First-principles data

Crystal  Space group  Method  Result
rock salt ScSb  Fm-3m  PBEsol  cell volume (8 atoms) 195.5 Å³; volume per atom 24.44 Å³
Ni-Cd-Hg-Pb compound Ni6Cd2HgPb3  P-6m2  PET-OMat-S (machine-learned potential)  cell volume 218.1 Å³; number of formula units Z 1
magnesium gold fluoride MgAu2F8  P21/c  r²SCAN  cell volume 306.9 Å³; number of formula units Z 2
ordered Sn0.5Ge0.5Sb  R3m  LDA  cell volume (hexagonal axes) 376.1 Å³; number of atoms in the cell 12
hafnium niobium carbide Hf3NbC4  R-3m  PBE  cell volume (hexagonal axes, 24 atoms) 292.6 Å³; volume per atom 12.19 Å³
SrAg2GaGe  Imm2  r²SCAN  cell volume 218.1 Å³; number of formula units Z 2
rhenium manganese oxide Re2MnO6  P42/mnm  PBE+U  cell volume (18 atoms) 210.8 Å³
rubidium lead bromide Rb2PbBr4  C2/m  PBEsol  cell volume 506.2 Å³; number of atoms in the cell 14
cobalt aluminum silicide Co2Al2Si  P-3m1  HSE06  cell volume (5 atoms) 62.45 Å³; volume per atom 12.49 Å³
francium lutetium indium iodide Fr2LuInI6  Fm-3m  r2SCAN+D4  cell volume 1952 Å³; number of atoms in the cell 40
antiferrodistortive SrTiO3  -  r2SCAN+U  cell volume 239.0 Å³; number of atoms in the cell 20
Hf-Cu-In compound HfCuIn  P-62m  r²SCAN  cell volume 161.7 Å³; number of formula units Z 3; volume per atom 17.97 Å³